First-principles data

| Compound | Space group | Functional | Result | measured |
|---|---|---|---|---|
| Pr3Sb5O12 | I-43m, cubic | r2SCAN | VB1–VB2 splitting 0.00 eV | - |
| WO3 | Pbcm, orthorhombic | r2SCAN | bulk modulus B 161 GPa | WO3 (P21/c): bulk modulus 27 GPa |
| In2TiSc | P4/mmm, tetragonal | r2SCAN | worst-axis resistivity scaling figure of merit ρ_0 × λ 74.8 ×10⁻¹⁶ Ω m² | - |
| Ni2Ca2Si | Fdd2, orthorhombic | r2SCAN | zz component of the Ca electric-field-gradient tensor in its principal axis system 3.41 ×10²¹ V/m²; EFG asymmetry parameter η at the Ca site 0.96; size of the Ca NMR quadrupolar coupling C_Q 3.36 MHz; frequency of the uppermost Ca NQR line 0.650 MHz; zz component of the Ni electric-field-gradient tensor in its principal axis system 3.59 ×10²¹ V/m²; EFG asymmetry parameter η at the Ni site 0.79 | - |